First-principles data

## Zr3FeZn2 in P4/mmm
DFT-LDA results
calculated energy band gap: 0.00 eV

## zinc-blende BeSe in No. 216, -3% biaxial strain in the (111) plane
DD-PBE0 results
calculated energy band gap: 3.32 eV
experiment: unstrained BeSe (F-43m): band gap = 4.0 eV

## Ge3H10Cl2N2O4 in No. 2
DD-RSH-CAM results
calculated energy band gap: 7.67 eV

## AlSe in No. 160
HSE06 hybrid DFT results
calculated energy band gap: 1.86 eV

## La3Pd4Al7 in No. 12
r2SCAN meta-GGA results
calculated energy band gap: 0.00 eV

## Y2PoSe2 in No. 71
HSE06 hybrid DFT results
calculated energy band gap: 1.98 eV

## Zn2Si2PAs3 in No. 5
GW (G0W0@r2SCAN) results
calculated energy band gap: 1.74 eV

## InNbO3 in No. 12
HSE06 hybrid DFT results
calculated energy band gap: 2.36 eV

## Rb4ZrTiSb4 in I222
HSE06 hybrid DFT results
calculated energy band gap: 0.73 eV

## SrMnHfN3 in No. 11
HSE06 hybrid DFT results
calculated energy band gap: 1.17 eV

## Sr3Ag2Zn2 in No. 12
r2SCAN meta-GGA results
calculated energy band gap: 0.00 eV

## Sr2NiO4 in Pnma
r2SCAN meta-GGA results
calculated energy band gap: 0.25 eV